Simulation summary

With EV93, we obtain for BaSrBi4O8 (Cm) a mean high-frequency relative permittivity of 4.761 and a n_avg (long-wavelength limit, mean over directions) of 2.182.
Calculations on Ti2Ni2RhIrGa2 (P-4m2) with r²SCAN yield a net spin moment of 0.00 μB/atom.